With DFT (r2SCAN), we obtain for hexagonal CCr2Zn (#194) a net moment of 0.00 μB/formula unit.

Calculations on triclinic Cl7Cu2K2 (#2) with r²SCAN+rVV10 yield a magnetic moment of 0.00 μB/formula unit.

With r²SCAN+rVV10, we obtain for monoclinic CrO6Pd2 (#12) (remark: another spin order may be lower) a magnetic moment of 2.00 μB per formula unit.

Calculations on orthorhombic Fe2PSe5 (#74) with DFT (r2SCAN) (remark: doubtful: the cell isn't fully relaxed) yield a net moment per formula unit of 0.02 μB.

Calculations on cubic Fe3N4Zn (#215) with DFT (r2SCAN) yield a magnetic moment of 0.00 μB/formula unit.

Calculations on trigonal Cs2Fe4O9 (#164) with r²SCAN+U yield a magnetic moment per formula unit of 0.00 μB.

With DFT (r2SCAN), we obtain for tetragonal Cd7PSr (#107) a total magnetic moment per formula unit of 0.00 μB.

Calculations on orthorhombic KO6OsSb (#74) with DFT (r2SCAN) yield a net moment of 2.00 μB/formula unit.

With DFT (r2SCAN), we obtain for triclinic Al3BS6 (#1) a net magnetic moment per formula unit of 0.00 μB.

Calculations on Li2BaSiS4 (I-42m) with r²SCAN+rVV10 yield a total magnetic moment per formula unit of 0.00 μB.

With DFT (r2SCAN), we obtain for orthorhombic B6CaCoMn (#44) a magnetic moment of 0.00 μB/formula unit.

With DFT (r2SCAN), we obtain for tetragonal CoRh2Zr (#123) a magnetic moment of 2.4 μB/formula unit.